Cd₂HgS₂Te (I-4m2, no. 119) | SevenNet-l3i5 (machine-learned potential) | unit cell volume 355.2 Å³ | number of atoms in the cell 12
KY2CuS4 (Cmcm) | r2SCAN+rVV10 | unit cell volume (Z = 4) 716.8 Å³ | volume per atom 22.40 Å³
Mg₆PtGa₂ (P-62m, no. 189) | PET-OMat-S (machine-learned potential) | unit cell volume (Z = 1) 175.8 Å³
Cs₃KRb₂Se₆ (Imm2, no. 44) | SevenNet-l3i5 (machine-learned potential) | unit cell volume 1097 Å³ | number of formula units Z 2